{"compound": "CaRh4B", "space_group": "#191", "method": "r²SCAN", "mean Bader basin volume (Ca) [Å³]": 12.9, "mean Bader basin volume (Rh) [Å³]": 17.7, "mean Bader basin volume (B) [Å³]": 6.9}
{"compound": "LiYSe2", "space_group": "#166", "method": "Boltzmann equation in r2SCAN", "mean width of the phonons, as a share of their frequency, in r2SCAN at 300 K [%]": 12.9}
{"compound": "rock salt indium monotelluride", "method": "GGA-PBEsol", "bulk modulus [GPa]": 49, "measured": "bulk modulus = 69.7 GPa (6-coordinate)"}
{"compound": "Gd3Si5 on top of AlGaAs2(110)", "method": "r2SCAN with HSE06 band edges", "remark": "this method failed a lab check: a barrier's change between two contacts on one III–V crystal; this method failed a lab check: a barrier's change between two nitrides or other such compounds on Si or Ge; 4f levels left out", "electron barrier [eV]": 0.886, "hole barrier [eV]": 0.853}
{"compound": "Y2CuSb4", "space_group": "P-4m2", "method": "r2SCAN+rVV10", "shear modulus [GPa]": 38.5, "Young's modulus [GPa]": 98.6, "Poisson ratio": 0.28, "density [g/cm³]": 6.92, "hydrostatic bulk modulus [GPa]": 73.6, "universal anisotropy index": 0.31}
{"compound": "TiGe", "space_group": "Pnma", "system": "(211) surface", "method": "r²SCAN", "surface energy [J/m²]": 1.39}
{"compound": "ScNbZn4", "space_group": "F-43m", "method": "r²SCAN", "interband ε2 (3 eV)": 16, "interband ε2 (5 eV)": 7.9}
{"compound": "ordered PbTe0.5S0.5", "space_group": "#166", "method": "r²SCAN", "r2SCAN gap without the coupling [eV]": 0.83}